At the PBEsol+DMFT level, MoRu2Ni intermetallic [No. 123] shows a Sommerfeld coefficient γ of 7.596 mJ/(mol K²).

At the DFT-r2SCAN level, MgZrIrIn intermetallic [No. 216] shows an isochoric heat capacity CV at T = 50 K of 30.4 J/(mol K), an isochoric heat capacity CV at T = 100 K of 62.8 J/(mol K), an isochoric heat capacity CV at T = 200 K of 86.4 J/(mol K), an isochoric heat capacity CV at T = 298 K of 93.2 J/(mol K), an isochoric heat capacity CV at T = 600 K of 98.0 J/(mol K) and an isochoric heat capacity CV at T = 1000 K of 99.2 J/(mol K).

At the DFT-r2SCAN level, LaAg2Sn intermetallic [No. 225] shows an E above hull of 129 meV per atom, a crystal binding energy relative to isolated atoms of 3.65 eV/atom, a DOS at the Fermi level of 0.43 per eV per atom, a bare Sommerfeld coefficient of 4.08 mJ/(mol K²), a mass density of 8.41 g/cm³ and an energy of formation including the spin-orbit interaction of -0.412 eV/atom.

According to r2SCAN+U, CuFeLaO6 [No. 1] has a vibrational entropy S_vib at T = 50 K of 19.8 J/(mol K), a vibrational entropy S_vib at T = 100 K of 61.2 J/(mol K), a vibrational entropy S_vib at T = 200 K of 141.3 J/(mol K), a vibrational entropy S_vib at T = 298 K of 206.1 J/(mol K), a vibrational entropy S_vib at T = 600 K of 342.0 J/(mol K) and a vibrational entropy S_vib at T = 1000 K of 450.9 J/(mol K).

According to DFT-r2SCAN, bismuth magnesium oxide (BiMgO3) [No. 146] has a vibrational entropy S_vib at T = 50 K of 8.5 J/(mol K), a vibrational entropy S_vib at T = 100 K of 27.5 J/(mol K), a vibrational entropy S_vib at T = 200 K of 70.0 J/(mol K), a vibrational entropy S_vib at T = 298 K of 106.5 J/(mol K), a vibrational entropy S_vib at T = 600 K of 184.0 J/(mol K) and a vibrational entropy S_vib at T = 1000 K of 245.5 J/(mol K).

According to PBEsol+DMFT, the (110) surface of Co5CuGa4 intermetallic [No. 123] (4.0 Å thin film) has a Sommerfeld coefficient γ of 162.9 mJ/(mol K²).

According to PBEsol+DMFT, vanadium telluride (V5Te4) [No. 87] (strained +0.75% in shear between [001] and [110]) has a Sommerfeld coefficient γ of 32.553 mJ/(mol K²).

At the r2SCAN+U level, MnO4P [No. 62] shows an isochoric heat capacity CV at T = 50 K of 10.2 J/(mol K), an isochoric heat capacity CV at T = 100 K of 34.8 J/(mol K), an isochoric heat capacity CV at T = 200 K of 73.2 J/(mol K), an isochoric heat capacity CV at T = 298 K of 96.6 J/(mol K), an isochoric heat capacity CV at T = 600 K of 129.6 J/(mol K) and an isochoric heat capacity CV at T = 1000 K of 141.6 J/(mol K).